[r2SCAN+U] Li2VO(P2O7) (space group P21/c): bulk-to-shear modulus ratio = 0.80, longitudinal sound velocity = 5.30 km s⁻¹, transverse elastic wave velocity vt = 3.63 km s⁻¹, mean acoustic wave velocity = 3.96 km s⁻¹, Debye temperature = 530 K, minimum lattice thermal conductivity = 1.4 W m-1 K-1
[r2SCAN] monoclinic Cu₂GeS₃: bulk-to-shear modulus ratio = 2.22, longitudinal sound velocity = 5.42 km s⁻¹, transverse elastic wave velocity vt = 2.87 km s⁻¹, mean acoustic wave velocity = 3.21 km s⁻¹, Debye temperature = 363 K, minimum lattice thermal conductivity = 0.90 W m-1 K-1 [observed: longitudinal speed of sound 5.66 km/s (298 K, ultrasonic), Debye temperature 254 K (300 K)]
[r2SCAN] Ag6 Ge1 O8 S1 (space group I4₁/amd): bulk-to-shear modulus ratio = 3.77, longitudinal sound velocity = 4.07 km s⁻¹, transverse elastic wave velocity vt = 1.80 km s⁻¹, mean acoustic wave velocity = 2.03 km s⁻¹, Debye temperature = 251 K, minimum lattice thermal conductivity = 0.74 W m-1 K-1
[r2SCAN] SrNi₉P₅ (strontium nickel phosphide) (space group P6₃/mmc) (remark: metallic, and in good metals electrons carry most of the heat): bulk-to-shear modulus ratio = 2.41, longitudinal sound velocity = 6.35 km s⁻¹, transverse elastic wave velocity vt = 3.28 km s⁻¹, mean acoustic wave velocity = 3.67 km s⁻¹, Debye temperature = 467 K, minimum lattice thermal conductivity = 1.3 W m-1 K-1